{"compound": "Ag2CaSnS4", "space_group": "I-42m", "method": "DFT-r2SCAN", "unit cell volume [Å³]": 409.5, "number of formula units Z": 2}
{"compound": "Sr2TlInBr2Cl4", "space_group": "P1", "method": "vdW-DF-cx", "remark": "doubtful: it relaxed to a cell whose proportions differ from the given one's by over 8%", "unit cell volume (Z = 1) [Å³]": 337.0}
{"compound": "Al8Te3Se3S2", "space_group": "P3m1", "method": "PBE+D3(BJ)", "unit cell volume [Å³]": 413.5, "number of formula units Z": 1, "volume per atom [Å³]": 25.84}
{"compound": "Na4SrCS", "space_group": "P-6m2", "method": "SevenNet-l3i5 (machine-learned potential)", "unit cell volume [Å³]": 162.6, "number of atoms in the cell": 7, "volume per atom [Å³]": 23.23}
{"compound": "Hg2TeSe", "space_group": "Cmmm", "method": "r²SCAN+rVV10", "unit cell volume [Å³]": 536.8, "number of formula units Z": 4}
{"compound": "Nb4Al4Si7C14", "space_group": "P3m1", "method": "DFT-r2SCAN", "unit cell volume (Z = 1) [Å³]": 316.1}
{"compound": "MgCd3Zn2Te3Se3", "space_group": "Cm", "method": "MACE-MPA-0 (machine-learned potential)", "unit cell volume [Å³]": 735.5, "number of atoms in the cell": 24}
{"compound": "ordered Ga0.5Al0.5N", "space_group": "Cm", "method": "DFT-PBE", "unit cell volume [Å³]": 179.1, "number of atoms in the cell": 16}
{"compound": "Rb4SiO4", "space_group": "I-4", "method": "DFT-r2SCAN", "unit cell volume (18 atoms) [Å³]": 374.2}
{"compound": "Cu6ZnAl", "space_group": "P-6m2", "method": "PET-OMAD-S (machine-learned potential)", "unit cell volume (Z = 1) [Å³]": 94.99, "volume per atom [Å³]": 11.87}
{"compound": "Ta2NiRu", "space_group": "Fm-3m", "method": "DFT-r2SCAN", "unit cell volume [Å³]": 241.3, "number of atoms in the cell": 16}
{"compound": "Pd3PtP2Te6", "space_group": "P-3m1", "method": "r²SCAN+D3(BJ)-ATM", "unit cell volume [Å³]": 274.4, "number of atoms in the cell": 12}
{"compound": "In2GaBAs4", "space_group": "I-42m", "method": "DFT-r2SCAN", "unit cell volume [Å³]": 364.3, "number of formula units Z": 2}
{"compound": "KSrBr3", "space_group": "R-3", "method": "r²SCAN+rVV10", "unit cell volume (hexagonal axes, 30 atoms) [Å³]": 1145}
{"compound": "Cu2Sn2As2PSb", "space_group": "P1", "method": "DFT-PBEsol", "unit cell volume [Å³]": 191.9, "number of atoms in the cell": 8, "volume per atom [Å³]": 23.99}
{"compound": "Nb2S3Se", "space_group": "P3m1", "method": "vdW-DF-C09", "unit cell volume [Å³]": 116.8, "number of formula units Z": 1, "volume per atom [Å³]": 19.46}
{"compound": "ScGaAs2", "space_group": "P3m1", "method": "PW91", "unit cell volume [Å³]": 211.5, "number of formula units Z": 2}
{"compound": "LaIr2P", "space_group": "P6222", "method": "DFT-r2SCAN", "unit cell volume (Z = 3) [Å³]": 225.7, "volume per atom [Å³]": 18.81}
{"compound": "Cr6SnSi", "space_group": "Pm-3", "method": "HISS", "unit cell volume [Å³]": 98.69, "number of formula units Z": 1}
{"compound": "LaPtGe", "space_group": "I41md", "method": "DFT-PBE", "unit cell volume (12 atoms) [Å³]": 279.9}
{"compound": "Na2Ti2As2O", "space_group": "I4/mmm", "method": "optB86b-vdW", "unit cell volume (Z = 2) [Å³]": 248.6}
{"compound": "HgGaSeI", "space_group": "P3m1", "method": "r²SCAN+D3(BJ)", "unit cell volume [Å³]": 118.3, "number of formula units Z": 1}
{"compound": "tetragonal SrHfO3", "space_group": "I4/mcm", "method": "r²SCANh", "unit cell volume (20 atoms) [Å³]": 272.2}
{"compound": "La6YMg5", "space_group": "Cmmm", "method": "DFT-r2SCAN", "unit cell volume [Å³]": 772.8, "number of atoms in the cell": 24}